Computed values

CsAuAmSe3 (Cmcm); r2SCAN+rVV10; DOS at the Fermi level (SOC included) 0.41 per eV per atom
AgAmBaS$_3$ (C2/m); r2SCAN+rVV10; DOS at the Fermi level (SOC included) 0.44 per eV per atom
Pt$_2$W (Cmcm); r²SCAN; DOS at the Fermi level (SOC included) 0.41 per eV per atom; atomisation energy per atom including spin-orbit effects 6.28 eV per atom
La$_3$PtRu (Pnma); r²SCAN; DOS at the Fermi level (SOC included) 0.71 per eV per atom; atomisation energy per atom including spin-orbit effects 5.24 eV per atom